tetragonal Ba3Sc2Cr2As2O5 in #139 / r²SCAN (remark: metallic, and in good metals electrons carry most of the heat) / electronic contribution to the thermal conductivity (WF law, PBEsol, 300 K) 2.6 W/(m K) / Pugh's ratio B/G 1.85 / longitudinal speed of sound 5.16 km s⁻¹ / transverse elastic wave velocity vt 2.89 km s⁻¹ / average sound velocity 3.22 km s⁻¹ / Debye characteristic temperature 366 K / amorphous limit of the lattice thermal conductivity 0.89 W/(m K)